Q: What does DFT (r2SCAN) give for Al5Zn in Cmmm?
A: The bulk modulus is 91 GPa.

Task: estimate the r²SCAN+rVV10 result for BaNaP in P-62m.
Answer: bulk modulus 37 GPa